With DFT-r2SCAN, we obtain for YMg₄Pt₅ (space group P4/mmm) a unscreened plasma energy of free electrons of 6.20 eV, a least unscreened plasma energy over polarisations of 5.64 eV, a lowest plasmon of 14.44 eV, a plasmonic quality −ε1/ε2 at 633 nm of 0.99, a sunlight absorbed by an opaque piece of 28 % and a daylight through a 10 nm film of 33 %.